Calculated properties

intermetallic CaLaRh4 (F-43m, no. 216) was studied in r²SCAN, where its E_above_hull equals 0.0 meV per atom, its cohesive energy equals 5.22 eV atom⁻¹, its DOS at E_F equals 0.72 per eV per atom, its Sommerfeld parameter γ from the bare DOS at E_F equals 10.14 mJ/(mol K²) and its crystallographic density D_x equals 8.96 g/cm³.
Dy3SnC (dysprosium tin carbide) (Pm-3m, no. 221) was studied in r²SCAN (remark: 4f levels left out), where its E_above_hull equals 0.0 meV per atom, its DOS at E_F equals 0.40 per eV per atom, its Sommerfeld parameter γ from the bare DOS at E_F equals 4.70 mJ/(mol K²), its crystallographic density D_x equals 8.89 g/cm³ and its formation energy per atom including spin-orbit coupling equals -0.778 eV atom⁻¹.
Within r²SCAN, IrAgB (iridium silver boride) (Fdd2, no. 43) is found to have an E_above_hull of 39 meV per atom, a cohesive energy of 5.53 eV atom⁻¹, a DOS at E_F of 0.17 per eV per atom, a Sommerfeld parameter γ from the bare DOS at E_F of 1.20 mJ/(mol K²), a crystallographic density D_x of 13.08 g/cm³ and a formation energy per atom including spin-orbit coupling of -0.118 eV atom⁻¹.
LaFe2P2 (lanthanum iron phosphide) (I4/mmm, no. 139) was studied in r²SCAN, where its entropy of lattice vibrations at 50 K equals 12.0 J/(mol K), its entropy of lattice vibrations at 100 K equals 43.0 J/(mol K), its entropy of lattice vibrations at 200 K equals 100.5 J/(mol K), its entropy of lattice vibrations at 298 K equals 143.0 J/(mol K), its entropy of lattice vibrations at 600 K equals 225.5 J/(mol K) and its entropy of lattice vibrations at 1000 K equals 288.0 J/(mol K).
Within r²SCAN, intermetallic MgHf2 (I4/mmm, no. 139) is found to have an E_above_hull of 18 meV per atom, a cohesive energy of 4.80 eV atom⁻¹, a DOS at E_F of 0.43 per eV per atom, a Sommerfeld parameter γ from the bare DOS at E_F of 3.03 mJ/(mol K²), a crystallographic density D_x of 9.31 g/cm³ and a formation energy per atom including spin-orbit coupling of 0.016 eV atom⁻¹.
Eu3Ni13B2 (P6/mmm) was studied in r²SCAN, where its E_above_hull equals 3 meV per atom, its cohesive energy equals 4.65 eV atom⁻¹, its DOS at E_F equals 1.09 per eV per atom, its Sommerfeld parameter γ from the bare DOS at E_F equals 46.4 mJ/(mol K²) and its crystallographic density D_x equals 8.85 g/cm³.
Ba2NiUO6 (barium nickel uranium oxide) (Fm-3m, no. 225) was studied in r2SCAN+U, where its constant-volume heat capacity at 50 K equals 51 J/(mol K), its constant-volume heat capacity at 100 K equals 114 J/(mol K), its constant-volume heat capacity at 200 K equals 182 J/(mol K), its constant-volume heat capacity at 298 K equals 211 J/(mol K), its constant-volume heat capacity at 600 K equals 238 J/(mol K) and its constant-volume heat capacity at 1000 K equals 245 J/(mol K).
intermetallic Nb4VW5 (P4/mmm, no. 123) was studied in r²SCAN, where its E_above_hull equals 48 meV per atom, its cohesive energy equals 7.04 eV atom⁻¹, its DOS at E_F equals 0.66 per eV per atom, its Sommerfeld parameter γ from the bare DOS at E_F equals 15.5 mJ/(mol K²), its crystallographic density D_x equals 13.63 g/cm³ and its formation energy per atom including spin-orbit coupling equals -0.009 eV atom⁻¹.
intermetallic Ba3Sr3Ag4 (Amm2, no. 38) was studied in r²SCAN, where its E_above_hull equals 11 meV per atom, its cohesive energy equals 2.52 eV atom⁻¹, its DOS at E_F equals 0.69 per eV per atom, its Sommerfeld parameter γ from the bare DOS at E_F equals 16.3 mJ/(mol K²) and its crystallographic density D_x equals 4.89 g/cm³.
Within PBEsol+DMFT, NiInAs (nickel indium arsenide) (P4/nmm, no. 129) is found to have a linear specific heat coefficient γ of 3.534 mJ/(mol K²).
Within r²SCAN, ScWN3 (scandium tungsten nitride) (R3c, no. 161) is found to have a constant-volume heat capacity at 50 K of 12.0 J/(mol K), a constant-volume heat capacity at 100 K of 35.0 J/(mol K), a constant-volume heat capacity at 200 K of 71.0 J/(mol K), a constant-volume heat capacity at 298 K of 91.0 J/(mol K), a constant-volume heat capacity at 600 K of 113.5 J/(mol K) and a constant-volume heat capacity at 1000 K of 120.5 J/(mol K).
Within r2SCAN+rVV10, PdIn6Bi2 (P-62m) is found to have an E_above_hull of 72 meV per atom, a cohesive energy of 2.94 eV atom⁻¹, a DOS at E_F of 0.39 per eV per atom, a Sommerfeld parameter γ from the bare DOS at E_F of 8.37 mJ/(mol K²), a crystallographic density D_x of 8.58 g/cm³ and a formation energy per atom including spin-orbit coupling of -0.108 eV atom⁻¹.
Within r²SCAN, intermetallic Ce2PdGa10 (I4/mmm, no. 139) is found to have an E_above_hull of 0.0 meV per atom, a cohesive energy of 3.66 eV atom⁻¹, a DOS at E_F of 0.28 per eV per atom, a Sommerfeld parameter γ from the bare DOS at E_F of 8.7 mJ/(mol K²) and a crystallographic density D_x of 7.19 g/cm³.
intermetallic V2WMo (P4/mmm, no. 123) was studied in r²SCAN, where its E_above_hull equals 5 meV per atom, its cohesive energy equals 5.84 eV atom⁻¹, its DOS at E_F equals 0.70 per eV per atom, its Sommerfeld parameter γ from the bare DOS at E_F equals 6.60 mJ/(mol K²), its crystallographic density D_x equals 11.05 g/cm³ and its formation energy per atom including spin-orbit coupling equals -0.100 eV atom⁻¹.
Within r²SCAN, intermetallic La8Rh2Ir3 (C2/m, no. 12) is found to have an E_above_hull of 31 meV per atom, a cohesive energy of 5.59 eV atom⁻¹, a DOS at E_F of 0.61 per eV per atom, a Sommerfeld parameter γ from the bare DOS at E_F of 18.8 mJ/(mol K²), a crystallographic density D_x of 7.82 g/cm³ and a formation energy per atom including spin-orbit coupling of -0.670 eV atom⁻¹.
intermetallic TaNbIr2 (P4/mmm, no. 123) was studied in r²SCAN, where its E_above_hull equals 16 meV per atom, its cohesive energy equals 7.78 eV atom⁻¹, its DOS at E_F equals 0.71 per eV per atom, its Sommerfeld parameter γ from the bare DOS at E_F equals 6.68 mJ/(mol K²), its crystallographic density D_x equals 17.26 g/cm³ and its formation energy per atom including spin-orbit coupling equals -0.617 eV atom⁻¹.
Within r²SCAN, Cr2Ni3B6 (chromium nickel boride) (Amm2, no. 38) is found to have an E_above_hull of 36 meV per atom, a cohesive energy of 5.57 eV atom⁻¹, a DOS at E_F of 0.47 per eV per atom, a Sommerfeld parameter γ from the bare DOS at E_F of 12.1 mJ/(mol K²) and a crystallographic density D_x of 6.63 g/cm³.
intermetallic ZrRhGa (P-62m, no. 189) was studied in r²SCAN, where its E_above_hull equals 0.0 meV per atom, its cohesive energy equals 5.55 eV atom⁻¹, its DOS at E_F equals 0.59 per eV per atom, its Sommerfeld parameter γ from the bare DOS at E_F equals 4.17 mJ/(mol K²) and its crystallographic density D_x equals 8.65 g/cm³.
Within r²SCAN, MgRu5Ga6 (Immm) is found to have an E_above_hull of 0.0 meV per atom, a cohesive energy of 4.54 eV atom⁻¹, a DOS at E_F of 0.21 per eV per atom, a Sommerfeld parameter γ from the bare DOS at E_F of 5.9 mJ/(mol K²) and a crystallographic density D_x of 9.45 g/cm³.
Within r²SCAN, intermetallic RhIrCuGa (F-43m, no. 216) is found to have an E_above_hull of 86 meV per atom, a cohesive energy of 5.12 eV atom⁻¹, a DOS at E_F of 0.83 per eV per atom, a Sommerfeld parameter γ from the bare DOS at E_F of 7.80 mJ/(mol K²), a crystallographic density D_x of 13.48 g/cm³ and a formation energy per atom including spin-orbit coupling of -0.286 eV atom⁻¹.
Within r²SCAN, Sr2Zn3In4Al (P-4m2) is found to have an E_above_hull of 35 meV per atom, a cohesive energy of 2.49 eV atom⁻¹, a DOS at E_F of 0.33 per eV per atom, a Sommerfeld parameter γ from the bare DOS at E_F of 7.9 mJ/(mol K²) and a crystallographic density D_x of 5.94 g/cm³.
intermetallic Sc3Mg3Ag2 (Pmmm, no. 47) was studied in r²SCAN, where its E_above_hull equals 30 meV per atom, its cohesive energy equals 2.99 eV atom⁻¹, its DOS at E_F equals 0.66 per eV per atom, its Sommerfeld parameter γ from the bare DOS at E_F equals 12.40 mJ/(mol K²) and its crystallographic density D_x equals 4.22 g/cm³.
P2S6Tl2 (Immm, no. 71) was studied in r²SCAN, where its constant-volume heat capacity at 50 K equals 99 J/(mol K), its constant-volume heat capacity at 100 K equals 145 J/(mol K), its constant-volume heat capacity at 200 K equals 194 J/(mol K), its constant-volume heat capacity at 298 K equals 217 J/(mol K), its constant-volume heat capacity at 600 K equals 240 J/(mol K) and its constant-volume heat capacity at 1000 K equals 246 J/(mol K).
intermetallic Ni7Cu4Zn (P-1, no. 2) was studied in r²SCAN, where its E_above_hull equals 51 meV per atom, its cohesive energy equals 4.13 eV atom⁻¹, its DOS at E_F equals 0.93 per eV per atom, its Sommerfeld parameter γ from the bare DOS at E_F equals 26.4 mJ/(mol K²) and its crystallographic density D_x equals 9.24 g/cm³.